{"formula": "Sn3Ge3Si2", "sg": "Fmm2", "xc": "GFN1-xTB (tight binding)", "unit-cell volume [Å³]": 851.0, "number of formula units Z": 4}
{"formula": "MnSn4", "sg": "Im-3m", "xc": "DFT (r2SCAN)", "unit-cell volume (10 atoms) [Å³]": 258.9}
{"formula": "Sr2BiSbO6", "sg": "C2/m", "xc": "SevenNet-l3i5 (machine-learned potential)", "unit-cell volume (Z = 2) [Å³]": 305.7}
{"formula": "AlB5P6", "sg": "P-6m2", "xc": "PBE+D3(BJ)", "unit-cell volume (Z = 1) [Å³]": 203.1, "volume per atom [Å³]": 16.93}
{"formula": "TaRuNiCu", "sg": "Pmmm", "xc": "r2SCAN+rVV10", "unit-cell volume (Z = 1) [Å³]": 52.22}
{"formula": "1T-HfS2", "sg": "P-3m1", "xc": "rev-vdW-DF2", "unit-cell volume [Å³]": 65.83, "number of atoms in the cell": 3}
{"formula": "K2Sc2Bi2S", "sg": "I4/mmm", "xc": "r2SCAN+rVV10", "unit-cell volume (14 atoms) [Å³]": 432.9, "volume per atom [Å³]": 30.92}
{"formula": "Cu3CaTe4", "sg": "P-43m", "xc": "DFT (LDA)", "unit-cell volume (8 atoms) [Å³]": 189.9}
{"formula": "BaSb2", "sg": "P21/m", "xc": "PET-MAD-S 1.6 (machine-learned potential)", "unit-cell volume [Å³]": 217.2, "number of atoms in the cell": 6, "volume per atom [Å³]": 36.21}
{"formula": "ThPt2Ge2", "sg": "P4/nmm", "xc": "DFT (r2SCAN)", "unit-cell volume [Å³]": 190.6, "number of formula units Z": 2}
{"formula": "SnSe2O6", "sg": "P21/c", "xc": "DFT (r2SCAN)", "unit-cell volume [Å³]": 270.6, "number of formula units Z": 2, "volume per atom [Å³]": 15.03}
{"formula": "Mg3O2(SeO3)", "sg": "P-1", "xc": "r2SCAN+rVV10", "unit-cell volume (18 atoms) [Å³]": 188.1}
{"formula": "CaIrB", "sg": "P-6m2", "xc": "DFT (LDA)", "unit-cell volume [Å³]": 48.23, "number of formula units Z": 1}
{"formula": "MgZrRuRh", "sg": "P4mm", "xc": "DFT (LDA)", "unit-cell volume (Z = 1) [Å³]": 61.83, "volume per atom [Å³]": 15.46}
{"formula": "SrMnF6", "sg": "R-3m", "xc": "hybrid DFT (HSE06)", "unit-cell volume (hexagonal axes, 24 atoms) [Å³]": 304.0, "volume per atom [Å³]": 12.67}
{"formula": "ZrNb2TaS8", "sg": "P3m1", "xc": "optPBE-vdW", "unit-cell volume (12 atoms) [Å³]": 254.0, "volume per atom [Å³]": 21.17}
{"formula": "Mo2S3", "sg": "P21/m", "xc": "revPBE", "unit-cell volume (Z = 2) [Å³]": 170.6}
{"formula": "Ga2Al2As2PSb", "sg": "P2", "xc": "GFN1-xTB (tight binding)", "unit-cell volume [Å³]": 188.3, "number of formula units Z": 1}
{"formula": "FeRh2Pd", "sg": "P4/mmm", "xc": "DFT (r2SCAN)", "unit-cell volume [Å³]": 55.00, "number of atoms in the cell": 4}
{"formula": "Ge3S2Te", "sg": "I4/mmm", "xc": "MACE-MPA-0 (machine-learned potential)", "unit-cell volume [Å³]": 273.3, "number of formula units Z": 2}
{"formula": "AgZnCdTlS4", "sg": "I-4", "xc": "WC", "unit-cell volume (Z = 2) [Å³]": 380.8}
{"formula": "Sc2NbRu5B2", "sg": "P4/mbm", "xc": "DFT (r2SCAN)", "unit-cell volume (Z = 2) [Å³]": 271.4}
{"formula": "NiCuAl2", "sg": "R3m", "xc": "DFT-PBEsol", "unit-cell volume (hexagonal axes, 12 atoms) [Å³]": 156.6, "volume per atom [Å³]": 13.05}
{"formula": "Li2IrGa", "sg": "F-43m", "xc": "optB88-vdW", "unit-cell volume (16 atoms) [Å³]": 218.2, "volume per atom [Å³]": 13.64}